{"compound": "antiperovskite Sr3PbO", "space_group": "Pm-3m", "method": "r²SCAN+rVV10", "interband contribution to ε2 at 0.5 eV": 8.5, "interband contribution to ε2 at 0.75 eV": 7.6, "interband contribution to ε2 at 1 eV": 8.1, "interband contribution to ε2 at 1.25 eV": 8.6, "interband contribution to ε2 at 1.5 eV": 8.9, "interband contribution to ε2 at 2 eV": 9.0}
{"compound": "orthorhombic Ge2 Pd1 Rh1", "space_group": "Pmn21, #31", "method": "r2SCAN meta-GGA", "interband contribution to ε2 at 3 eV": 17, "interband contribution to ε2 at 5 eV": 12}
{"compound": "tetragonal Hf2 Pt1 Zn1", "space_group": "P4/mmm, #123", "method": "r2SCAN meta-GGA", "interband contribution to ε2 at 0.5 eV": 46, "interband contribution to ε2 at 0.75 eV": 30, "interband contribution to ε2 at 1 eV": 30, "interband contribution to ε2 at 1.25 eV": 29, "interband contribution to ε2 at 1.5 eV": 25, "interband contribution to ε2 at 2 eV": 21}
{"compound": "Ca2Ni4GeP3", "space_group": "P-4m2", "method": "r2SCAN meta-GGA", "interband contribution to ε2 at 3 eV": 5.9, "interband contribution to ε2 at 5 eV": 8.8}
{"compound": "MgPd9Ga2", "space_group": "P4/mmm", "method": "r2SCAN meta-GGA", "interband contribution to ε2 at 3 eV": 12, "interband contribution to ε2 at 5 eV": 5.5}
{"compound": "cubic Co4 Zn1 Zr1", "space_group": "F-43m, #216", "method": "r2SCAN meta-GGA", "interband contribution to ε2 at 3 eV": 16, "interband contribution to ε2 at 5 eV": 9.6}
{"compound": "Ag3Ga7", "space_group": "C2/m", "method": "r2SCAN meta-GGA", "interband contribution to ε2 at 0.5 eV": 152, "interband contribution to ε2 at 0.75 eV": 97, "interband contribution to ε2 at 1 eV": 65, "interband contribution to ε2 at 1.25 eV": 53, "interband contribution to ε2 at 1.5 eV": 42, "interband contribution to ε2 at 2 eV": 26}
{"compound": "hexagonal Cu6 La2 Y1", "space_group": "P6/mmm, #191", "method": "r2SCAN meta-GGA", "interband contribution to ε2 at 0.5 eV": 63, "interband contribution to ε2 at 0.75 eV": 54, "interband contribution to ε2 at 1 eV": 45, "interband contribution to ε2 at 1.25 eV": 42, "interband contribution to ε2 at 1.5 eV": 22, "interband contribution to ε2 at 2 eV": 6.5}
{"compound": "orthorhombic Al1 Zr1", "space_group": "Pbcm, #57", "method": "r2SCAN meta-GGA", "interband contribution to ε2 at 0.5 eV": 68, "interband contribution to ε2 at 0.75 eV": 47, "interband contribution to ε2 at 1 eV": 40, "interband contribution to ε2 at 1.25 eV": 32, "interband contribution to ε2 at 1.5 eV": 28, "interband contribution to ε2 at 2 eV": 20}
{"compound": "tetragonal Ba1 Cu1 Sn3", "space_group": "I4mm, #107", "method": "r2SCAN meta-GGA", "interband contribution to ε2 at 3 eV": 17, "interband contribution to ε2 at 5 eV": 5.9}
{"compound": "ScAuGe", "space_group": "P63mc", "method": "r2SCAN meta-GGA", "interband contribution to ε2 at 3 eV": 18, "interband contribution to ε2 at 5 eV": 10}
{"compound": "tetragonal Nb1 Ru5 Sc4", "space_group": "P4/mmm, #123", "method": "r2SCAN meta-GGA", "interband contribution to ε2 at 3 eV": 18, "interband contribution to ε2 at 5 eV": 14}
{"compound": "tetragonal Ga2 Pd4 Sr1", "space_group": "P42/mnm, #136", "method": "r2SCAN meta-GGA", "interband contribution to ε2 at 3 eV": 9.3, "interband contribution to ε2 at 5 eV": 4.1}
{"compound": "rhombohedral S1 Tl1", "space_group": "R-3m, #166", "method": "r²SCAN+rVV10", "interband contribution to ε2 at 0.5 eV": 0.53, "interband contribution to ε2 at 0.75 eV": 0.65, "interband contribution to ε2 at 1 eV": 2.7, "interband contribution to ε2 at 1.25 eV": 11, "interband contribution to ε2 at 1.5 eV": 19, "interband contribution to ε2 at 2 eV": 8.0}
{"compound": "Sc2Ag4Zn3", "space_group": "Fmmm", "method": "r2SCAN meta-GGA", "interband contribution to ε2 at 3 eV": 9.0, "interband contribution to ε2 at 5 eV": 8.3}
{"compound": "tetragonal Bi1 Ga1 In2", "space_group": "P4/mmm, #123", "method": "r²SCAN+rVV10", "interband contribution to ε2 at 3 eV": 11, "interband contribution to ε2 at 5 eV": 2.0}
{"compound": "tetragonal Ge2 Lu1 Mn2", "space_group": "I4/mmm, #139", "method": "r2SCAN meta-GGA", "interband contribution to ε2 at 0.5 eV": 47, "interband contribution to ε2 at 0.75 eV": 26, "interband contribution to ε2 at 1 eV": 26, "interband contribution to ε2 at 1.25 eV": 22, "interband contribution to ε2 at 1.5 eV": 22, "interband contribution to ε2 at 2 eV": 16}
{"compound": "hexagonal ordered Ba0.5Sr0.5Rh2Sn", "space_group": "P-6m2, #187", "method": "r2SCAN meta-GGA", "interband contribution to ε2 at 0.5 eV": 49, "interband contribution to ε2 at 0.75 eV": 35, "interband contribution to ε2 at 1 eV": 28, "interband contribution to ε2 at 1.25 eV": 18, "interband contribution to ε2 at 1.5 eV": 14, "interband contribution to ε2 at 2 eV": 11}
{"compound": "RhPdGa2", "space_group": "P4/mmm", "method": "r2SCAN meta-GGA", "interband contribution to ε2 at 3 eV": 13, "interband contribution to ε2 at 5 eV": 7.0}
{"compound": "hexagonal Ni1 Pt2 Zn3 Zr3", "space_group": "P-62m, #189", "method": "r2SCAN meta-GGA", "interband contribution to ε2 at 3 eV": 14, "interband contribution to ε2 at 5 eV": 8.8}
{"compound": "tetragonal Co3 Ga4 Mn1", "space_group": "P4/mmm, #123", "method": "r2SCAN meta-GGA", "interband contribution to ε2 at 0.5 eV": 30, "interband contribution to ε2 at 0.75 eV": 27, "interband contribution to ε2 at 1 eV": 25, "interband contribution to ε2 at 1.25 eV": 23, "interband contribution to ε2 at 1.5 eV": 21, "interband contribution to ε2 at 2 eV": 18}
{"compound": "tetragonal Cu2 Sn2 Sr1", "space_group": "I4/mmm, #139", "method": "r2SCAN meta-GGA", "interband contribution to ε2 at 3 eV": 12, "interband contribution to ε2 at 5 eV": 6.3}
{"compound": "orthorhombic Cu5 In7 Mg1", "space_group": "Imm2, #44", "method": "r2SCAN meta-GGA", "interband contribution to ε2 at 0.5 eV": 169, "interband contribution to ε2 at 0.75 eV": 124, "interband contribution to ε2 at 1 eV": 78, "interband contribution to ε2 at 1.25 eV": 57, "interband contribution to ε2 at 1.5 eV": 42, "interband contribution to ε2 at 2 eV": 22}
{"compound": "tetragonal Ba2 In3 Mg4 Sn1", "space_group": "P-4m2, #115", "method": "r2SCAN meta-GGA", "interband contribution to ε2 at 3 eV": 14, "interband contribution to ε2 at 5 eV": 3.5}